DFT results

PET-OMat-S (machine-learned potential) predicts that NiAgBi2 [P-3m1] has a unit-cell volume (Z = 1) of 92.74 Å³.
r2SCAN meta-GGA gives Fe2 Ge2 Mg2 N1 [C2/m, no. 12] a unit cell volume (Z = 2) of 197.9 Å³.
optB88-vdW predicts that C2 Pb1 Sn1 [P$\bar{4}$m2, no. 115] has a unit cell volume of 70.95 Å³ and a number of atoms in the cell of 4.
r2SCAN meta-GGA predicts that B2 MnPd [Pm$\bar{3}$m, no. 221] (remark: not the ground state) has a unit cell volume (Z = 1) of 30.11 Å³.
PET-OMAD-S+D3(BJ) (machine-learned potential) gives B4 Ga2 N3 P3 [Amm2, no. 38] a unit-cell volume of 316.0 Å³ and a number of formula units Z of 2.
r2SCAN meta-GGA gives Co1 La1 Ni4 [P6/mmm, no. 191] a volume of the unit cell of 254.2 Å³, a number of atoms in the cell of 18 and a volume per atom of 14.12 Å³.
r2SCAN meta-GGA gives BeO [Pa-3] a conventional cell volume (Z = 8) of 108.0 Å³ and a volume per atom of 6.750 Å³.
PET-MAD-S 1.6 (machine-learned potential) gives Ga3As2Sb [P3m1] a volume of the unit cell of 298.0 Å³ and a number of formula units Z of 2.
HISS predicts that Sc2 Zn2 Zr3 [R3m, no. 160] has a conventional cell volume (hexagonal axes) of 438.7 Å³ and a number of atoms in the cell of 21.
HSE06 hybrid DFT gives Be1 Mg1 P4 Sn2 [I$\bar{4}$, no. 82] a cell volume V of 355.0 Å³ and a number of atoms in the cell of 16.
DFT (PBE) predicts that O6 Sb2 Sn1 [R3, no. 146] has a unit cell volume (hexagonal axes, 27 atoms) of 442.0 Å³.
CHGNet 0.3.0 (machine-learned potential) predicts that ordered Hf$_{0.25}$Ti$_{0.75}$O$_2$ [C2/m, no. 12] has a unit cell volume of 267.9 Å³ and a number of atoms in the cell of 24.
r2SCAN+rVV10 predicts that Cs2 Hf1 Ho2 Te6 [C2/m, no. 12] has a unit cell volume of 868.8 Å³ and a number of formula units Z of 2.
LAK gives lithium indate (LiInO$_2$) [R$\bar{3}$m, no. 166] a unit cell volume (hexagonal axes, 12 atoms) of 134.6 Å³.
r2SCAN meta-GGA gives AgZnTe2 [I-42d] a conventional cell volume of 475.1 Å³ and a number of atoms in the cell of 16.
SevenNet-0 (machine-learned potential) predicts that Ag1 F6 Na1 Pt1 [P312, no. 149] has a conventional cell volume of 138.8 Å³ and a number of atoms in the cell of 9.
MACE-MPA-0 (machine-learned potential) gives Ag1 Cd1 Cu1 S4 Si1 [I$\bar{4}$, no. 82] a cell volume (16 atoms) of 338.9 Å³.
WC gives NaAlS2 [P-4m2] a cell volume (Z = 1) of 91.05 Å³.
PET-OMAD-S (machine-learned potential) predicts that Mo1 Pt6 Zn1 [P4/mmm, no. 123] has a unit cell volume of 117.8 Å³, a number of formula units Z of 1 and a volume per atom of 14.73 Å³.
PET-OMAD-S (machine-learned potential) predicts that O6 Te1 W1 [R$\bar{3}$, no. 148] has a unit-cell volume (hexagonal axes) of 298.1 Å³ and a number of formula units Z of 3.
GFN1-xTB (tight binding) gives Mo1 S4 Ti1 [P$\bar{6}$m2, no. 187] (remark: doubtful: it relaxed to a cell whose proportions differ from the given one's by over 8%) a cell volume V (Z = 1) of 105.7 Å³.
DFT (PBE) gives GeSiO4 [P321] a cell volume of 207.8 Å³ and a number of atoms in the cell of 12.
BEEF-vdW predicts that ordered IrIn$_{0.2}$Al$_{0.8}$ [P4/mmm, no. 123] has a conventional cell volume of 145.5 Å³ and a number of atoms in the cell of 10.
r2SCAN+U+rVV10 predicts that molybdenum(III) bromide (MoBr$_3$) [Fddd, no. 70] has a volume of the unit cell of 1860 Å³ and a number of formula units Z of 16.
r2SCAN+rVV10 predicts that Ge2 Ni1 Zr2 [C2/m, no. 12] has a unit cell volume of 334.1 Å³ and a number of atoms in the cell of 20.
r2SCAN+U gives monocalcium gallate (CaGa$_2$O$_4$) [Fd$\bar{3}$m, no. 227] a cell volume of 655.8 Å³ and a number of formula units Z of 8.
PET-OMat-S (machine-learned potential) predicts that Ni1 Sc1 Sn1 [F$\bar{4}$3m, no. 216] has a unit cell volume (Z = 4) of 234.7 Å³.
r2SCAN+U predicts that Ca1 Fe1 Ge2 O6 [P2$_1$/c, no. 14] has a cell volume of 477.6 Å³ and a number of atoms in the cell of 40.
r2SCAN meta-GGA predicts that Ga4NP2As [Pmm2] has a unit cell volume of 146.1 Å³ and a number of formula units Z of 1.
r2SCAN+rVV10 predicts that Cu1 O5 Te1 Ti1 [P2$_1$/c, no. 14] has a conventional cell volume (Z = 4) of 377.0 Å³.
PET-OMAD-S (machine-learned potential) predicts that orthorhombic BaCl2 [Pnma] has a conventional cell volume (Z = 4) of 340.8 Å³.
rVV10 gives Br4 C6 O6 Ru2 [C2/m, no. 12] a unit cell volume of 693.5 Å³ and a number of atoms in the cell of 36.